Calculated properties

Calculations on the vanadium molybdenum sulfide V6MoS14 (P6_3/m) with r2SCAN+D4 yield a volume of the conventional unit cell (42 atoms) of 746.3 Å³.

Calculations on the Ti-Nb compound Ti8Nb (I4/mmm) with r2SCAN+rVV10 yield a volume of the unit cell (Z = 2) of 311.0 Å³.

Calculations on the La-Sn-Ga compound La3Sn2Ga (P-3m1) with PET-MAD-S 1.6 (machine-learned potential) yield a unit-cell volume of 181.5 Å³, a number of formula units Z of 1 and a volume per atom of 30.24 Å³.

Calculations on the erbium nickel antimonide ErNiSb (P6_3/mmc) with r²SCAN yield a unit cell volume of 244.6 Å³, a number of atoms in the cell of 12 and a volume per atom of 20.38 Å³.

Calculations on the Ti-Fe-Ga compound TiFe14Ga (Cmmm) with r²SCAN yield a unit cell volume (32 atoms) of 384.6 Å³.

With r2SCAN+rVV10, we obtain for Y3GeTaCl5 (P2_1/m) a unit-cell volume of 923.2 Å³ and a number of formula units Z of 4.

Calculations on WTa2SiC4 (P3m1) with r²SCAN yield a unit-cell volume of 102.7 Å³ and a number of atoms in the cell of 8.

With LDA, we obtain for β-Sn3N4 (P63/m) a volume of the unit cell of 222.2 Å³, a number of atoms in the cell of 14 and a volume per atom of 15.87 Å³.

Calculations on the Lu-Ir-Ni compound Lu2IrNi3 (R-3m) with HSE06 yield a unit cell volume (hexagonal axes, Z = 3) of 274.4 Å³.

Calculations on NaFe(SeO4)2 (C2/m) with r²SCAN yield a cell volume V (Z = 2) of 320.2 Å³.

With r2SCAN+rVV10, we obtain for Ag2SiP2 (I-42d) a unit cell volume of 362.2 Å³, a number of atoms in the cell of 20 and a volume per atom of 18.11 Å³.

With PET-OMat-S (machine-learned potential), we obtain for the scandium indium nitride ScIn2N3 (Immm) a volume of the unit cell of 150.8 Å³ and a number of formula units Z of 2.

Calculations on HgCdMg2SeTe3 (Pm) with PBEsol yield a unit-cell volume (8 atoms) of 256.4 Å³.

Calculations on the Hf-V compound HfV2 (Imma) with PBE yield a volume of the unit cell of 196.3 Å³, a number of formula units Z of 4 and a volume per atom of 16.36 Å³.

Calculations on Rh3Zn8 (C2/m) with r²SCAN yield a unit cell volume of 297.2 Å³, a number of atoms in the cell of 22 and a volume per atom of 13.51 Å³.

Calculations on CaICl (C2/m) with r2SCAN+rVV10 yield a volume of the conventional unit cell of 819.0 Å³ and a number of atoms in the cell of 24.

Calculations on the tantalum vanadium titanium oxide TaVTi2O8 (Immm) with BLYP yield a volume of the conventional unit cell (Z = 2) of 269.5 Å³ and a volume per atom of 11.23 Å³.

With r²SCAN, we obtain for the cesium potassium fluoride CsK2F3 (P-3m1) a unit-cell volume of 128.2 Å³ and a number of atoms in the cell of 6.

Calculations on Sc2GeSiO7 (Cm) with SevenNet-l3i5 (machine-learned potential) yield a cell volume of 271.2 Å³ and a number of formula units Z of 2.

Calculations on the Co-Fe-Ni compound Co2FeNi6 (C2/m) with PBEsol yield a unit cell volume (18 atoms) of 188.6 Å³.

Calculations on CaMg2CdTe3Se (C2/m) with r²SCAN yield a volume of the conventional unit cell of 434.9 Å³, a number of atoms in the cell of 16 and a volume per atom of 27.18 Å³.

Calculations on Cd2Ta2O7 (Fd-3m) with r²SCAN yield a unit-cell volume (88 atoms) of 1123 Å³.

With r2SCAN+rVV10, we obtain for AsSb (P2_1/m) a unit cell volume (4 atoms) of 119.2 Å³.

With r²SCAN, we obtain for the Sc-Zn-Al compound Sc12ZnAl3 (P4/mmm) a cell volume of 347.5 Å³ and a number of formula units Z of 1.

Calculations on the Ba-Ca-Au compound BaCaAu2 (P4/mmm) with HSE06 yield a cell volume of 112.2 Å³ and a number of formula units Z of 1.

With r²SCAN, we obtain for the Ta-Nb-Mo compound Ta2Nb3Mo (Amm2) a cell volume (12 atoms) of 210.8 Å³ and a volume per atom of 17.57 Å³.

Calculations on Mg2HgZn2Se5 (I-4m2) with r2SCAN+rVV10 yield a cell volume V of 501.6 Å³ and a number of formula units Z of 2.

Calculations on Y2Sc2ZrP3 (P4/nmm) with r2SCAN+rVV10 yield a unit cell volume of 1776 Å³, a number of formula units Z of 10 and a volume per atom of 22.20 Å³.

Calculations on the strontium copper cadmium oxide Sr15Cu8CdO24 (C2) with HSE06 yield a conventional cell volume (Z = 2) of 1377 Å³.

Calculations on the silver bismuth sulfide AgBi6S9 (C2/m) with r2SCAN+rVV10 yield a unit-cell volume of 805.1 Å³, a number of atoms in the cell of 32 and a volume per atom of 25.16 Å³.

With MACE-MPA-0 (machine-learned potential), we obtain for Sr4Al2PN (Amm2) a unit-cell volume of 463.3 Å³ and a number of atoms in the cell of 16.

Calculations on the calcium zinc nitride Ca2ZnN2 (I4/mmm) with r²SCAN yield a unit cell volume (Z = 2) of 159.5 Å³ and a volume per atom of 15.95 Å³.